At the r2SCAN+U level, Ac1 Mo2 O7 Rb1 [No. 123] shows a hull distance of 8 meV/atom, a mass density of 6.14 g/cm^3 and a formation energy with SOC of -2.541 eV per atom.
At the r2SCAN meta-GGA level, Ca5 Zn4 [No. 14] shows a product of resistivity and electron mean free path along the least favourable axis of 24.8 ×10⁻¹⁶ Ω m².
At the DFT (PBEsol) level, LaYGaGe [Amm2] shows an average DOS within approximately ±0.2 eV of the Fermi level of 0.804 states/eV per atom, a Fermi velocity averaged over the Fermi surface of 2.651 10⁵ m/s, a shear modulus (VRH average) of 43.30 GPa, a VRH Young's modulus of 107.5 GPa, an isotropically averaged Drude plasma energy of 3.015 eV and a ρ × λ (directional average) of 17.64 10⁻¹⁶ Ω m².
At the r2SCAN+rVV10 level, amorphous Sb19S43Se38 (remark: a learned potential made the glass; its conductivities tend to be high) shows an amorphous limit of thermal conductivity (Cahill–Pohl) at 300 K of 0.27 W/(m·K), a Cahill–Pohl κ_min in the high-temperature limit of 0.28 W/(m·K), a compressional wave velocity of 2.26 km/s and a transverse speed of sound of 1.21 km/s.
At the r2SCAN meta-GGA level, B2 Bi1 Ti5 [No. 140] shows a magnitude of the Bi quadrupole coupling constant of 226 MHz and a highest NQR transition frequency for Bi of 37.7 MHz.
At the DFT (PBEsol) level, SmPt2Zn2 [P4/mmm] (+1.6% biaxial strain in the (110) plane, other dimensions held) shows a spin polarization P close to the Fermi level of 84.67 % and a mean in-plane stress (negative in compression) of 4.094 GPa.
According to r2SCAN meta-GGA, MgTi5Zn6 [Immm] has a net magnetic moment μ of 0.00 μ_B/atom.
According to r2SCAN+U, Fe1 O5 Te2 [No. 33] has a computed min. direct gap of 1.86 eV and a computed E_gap with SO coupling of 1.81 eV.
According to r2SCAN meta-GGA, Al2 Au4 Mg3 [No. 12] has a minimum gold–aluminum bond distance d_min of 2.51 Å and a minimum magnesium–gold bond distance d_min of 2.79 Å.
At the r2SCAN meta-GGA level, Ge1 Pt4 Si1 [No. 123] shows an E_f of -0.60 eV per atom.
According to r2SCAN+rVV10, Ba2 In1 O1 Sb1 [No. 11] has an E_f of -1.64 eV per atom.
According to HSE06 hybrid DFT, the Fe1 Ge1 Nb1 (010) surface [No. 62] (d_slab = 7.6 Å) has an average DOS within approximately ±0.2 eV of the Fermi level of 0.317 states/eV per atom, a spin polarization P close to the Fermi level of -18.39 % and a maximum site-projected spin moment of 3.228 Bohr magnetons.
According to r2SCAN+rVV10, Al2 Cl8 Ga1 Tl1 [No. 164] has a density of states effective mass for electrons of 1.7 m0, a conduction band effective density of states N_c at 300 K of 5.8e+19 cm⁻³, an energy difference between the first and second conduction bands of 0.25 eV, an effective mass (holes) of 2.9 m0, a m*_DOS,h of 5.4 m0 and a VB effective density of states at 300 K of 3.1e+20 cm⁻³.
According to r2SCAN+rVV10, Pnma SrCaSn(001) on Fddd InOF(100) has a work of separation of 2.33 J/m², a shortest nearest-neighbor distance across the interface of 2.17 Å and an interface dipole Δ of -2.96 eV.
According to HSE06+SOC, electrons in Sc2O2(SeO3) [P21/c] has a Seebeck coefficient S at T = 300 K and doping concentration 1e+18 cm⁻³ of -570 μV K⁻¹, a Seebeck coefficient S at T = 300 K and doping concentration 1e+19 cm⁻³ of -373 μV K⁻¹ and a Seebeck coefficient S at T = 300 K and doping concentration 1e+20 cm⁻³ of -189 μV K⁻¹.
According to r2SCAN+rVV10, Au1 Na3 Te2 [No. 167] has an energy spacing of the two uppermost valence bands of 0.12 eV.
According to r2SCAN+D3(BJ), C2H6N10O2 [No. 2] (under biaxial strain of +2% in the (001) plane) (remark: doubtful) has a directionally averaged hole effective mass (harmonic mean) of 6.711 m0.
According to r2SCAN meta-GGA, Ba1 Ge2 Ni3 [No. 12] has an Im ε_inter at ħω = 3 eV of 7.9 and an Im ε_inter at ħω = 5 eV of 6.4.
At the r2SCAN meta-GGA level, As1 Ge1 Ni3 [No. 59] shows a Ni 3d PDOS at E_F (states/eV/Ni atom) of 0.58, a Ge 4s PDOS at E_F (states/eV/Ge atom) of 0.043, a Ge 4p PDOS at E_F (states/eV/Ge atom) of 0.24, an As 4s PDOS at E_F (states/eV/As atom) of 0.071 and an As 4p PDOS at E_F (states/eV/As atom) of 0.36.
According to r2SCAN+D3(BJ), aluminium monotelluride [No. 12] has an E_f of -0.43 eV per atom.
At the revTPSS level, Ba1 Pt1 Si2 [No. 59] shows a volume per atom of 22.1 Å^3/atom.
According to r2SCAN+rVV10, Ba1 Ir1 Si1 [No. 129] has an interlayer slip barrier per unit area of 4.25 meV/Å² and an energy barrier for interlayer sliding at the more resistant gap if two exist of 4.25 meV/Å².
At the r2SCAN meta-GGA level, Ti2Ta2Co [I4/mmm] shows a DOS at the Fermi level of 1.04 per eV per atom.
At the PBEsol+SOC level, Au4 Sc1 Y1 [No. 123] shows a room-temperature resistivity of 13.0 micro-ohm cm.